Simulation summary

With HSE06, we obtain for the sulfur vacancy (VS) in Dy4Te3S4 (C2/m) (on the 4g position, fractional coordinates 0, 0.28, 0) (remark: further charges may be stable; 4f levels left out) a (2+/0) thermodynamic transition level above the valence band edge of 1.50 eV, a (2+/0) thermodynamic transition level below the conduction band edge of 0.57 eV, a (0/2-) thermodynamic transition level above the valence band edge of 1.93 eV and a (0/2-) thermodynamic transition level below the conduction band edge of 0.14 eV. With r²SCAN with HSE06 band edges, we obtain for carbon on the oxygen site (CO) in BaSi2O5 (C2/c) (Wyckoff site 8f, x = 0.24, y = 0.44, z = 0.78) a (1-/2-) thermodynamic transition level above the valence band edge of 5.13 eV and a (1-/2-) thermodynamic transition level below the conduction band edge of 1.44 eV. With r²SCAN with HSE06 band edges, we obtain for beryllium on the boron site (BeB) in PbNaB5O9 (P2_1/c) (Wyckoff 4e, x = 0.33, y = 0.11, z = 0.73) a (1+/0) thermodynamic transition level above the valence band edge of 0.62 eV, a (1+/0) thermodynamic transition level below the conduction band edge of 5.32 eV, a (0/1-) thermodynamic transition level above the valence band edge of 1.10 eV and a (0/1-) thermodynamic transition level below the conduction band edge of 4.85 eV. With DD-RSH-CAM, we obtain for P on Y's site in cubic Y2O3 (Ia-3) (site 24d at 0.28 0 0.25) (remark: further charges may be stable) a (2+/0) thermodynamic transition level above the valence band edge of 4.95 eV and a (2+/0) thermodynamic transition level below the conduction band edge of 2.10 eV. With HSE06, we obtain for iron on the aluminum site (FeAl) in alpha-Al2O3 (R-3c) a (1-/2-) thermodynamic transition level above the valence band edge of 7.59 eV and a (1-/2-) thermodynamic transition level below the conduction band edge of 0.50 eV. With PBE0, we obtain for the complex formed by nitrogen on the oxygen site and silicon on the hafnium site (NO–SiHf) in ferroelectric orthorhombic HfO2 (remark: some electrons of N_O–Si_Hf(-3) may be the host's own; N_O–Si_Hf(-6) may not be converged; some electrons of N_O–Si_Hf(-6) may be the host's own) a (3-/6-) thermodynamic transition level above the valence band edge of 6.19 eV. With DD-RSH-CAM, we obtain for a molybdenum interstitial (Mo_{i}) in anatase TiO2 a (3+/2+) thermodynamic transition level above the valence band edge of 3.91 eV and a (3+/2+) thermodynamic transition level below the conduction band edge of 0.73 eV. With r²SCAN with HSE06 band edges, we obtain for strontium on the gallium site (SrGa) in hexagonal GaN (remark: further charges may be stable) a (0/1-) thermodynamic transition level above the valence band edge of 0.92 eV and a (0/1-) thermodynamic transition level below the conduction band edge of 2.28 eV. With r²SCAN with HSE06 band edges, we obtain for the oxygen vacancy (VO) in RhYLa2O6 (P2_1/c) (Wyckoff 4e, x = 0.15, y = 0.04, z = 0.26) (remark: further charges may be stable) a (2+/1+) thermodynamic transition level above the valence band edge of 0.68 eV, a (2+/1+) thermodynamic transition level below the conduction band edge of 2.95 eV, a (1+/0) thermodynamic transition level above the valence band edge of 1.29 eV and a (1+/0) thermodynamic transition level below the conduction band edge of 2.34 eV. With HSE06, we obtain for a titanium interstitial (Ti_{i}) in periclase (MgO) (remark: further charges may be stable) a (2+/1+) thermodynamic transition level above the valence band edge of 5.19 eV and a (2+/1+) thermodynamic transition level below the conduction band edge of 1.36 eV. Calculations on aluminum on the tin site (AlSn) in SnCuLa3Se7 (P6_3) with r²SCAN+rVV10 with HSE06 band edges (remark: further charges may be stable) yield a (0/1-) thermodynamic transition level above the valence band edge of 0.23 eV and a (0/1-) thermodynamic transition level below the conduction band edge of 1.95 eV. With r²SCAN with HSE06 band edges, we obtain for K on Ba's site in Ba7Zr(BO3)6 (R-3) (site 18f at 0.04 0.47 0.31) (remark: further charges may be stable) a (0/1-) thermodynamic transition level above the valence band edge of 1.43 eV and a (0/1-) thermodynamic transition level below the conduction band edge of 4.32 eV.